DFT results

Formula  Symmetry  Functional  Result
V2RhPt  P4/mmm  HSE06  unit cell volume 53.94 Å³; number of atoms in the cell 4
Cu4Al  C2/m  LDA  unit cell volume (Z = 2) 113.1 Å³
CsI  Fm-3m  LDA  unit cell volume (8 atoms) 413.2 Å³
La2RhCuC  P4/mmm  r²SCAN  unit cell volume (5 atoms) 108.8 Å³
CsAuI4O12  P-1  r²SCAN  unit cell volume 623.5 Å³; number of atoms in the cell 36
PdBrF  R-3m  r²SCAN+rVV10  unit cell volume (hexagonal axes, Z = 18) 1149 Å³
Sc2Sn3O9  P63/mcm  r²SCAN  unit cell volume 394.0 Å³; number of atoms in the cell 28; volume per atom 14.07 Å³
La2GeTiO6  R-3  HSE06  unit cell volume (hexagonal axes) 402.4 Å³; number of formula units Z 3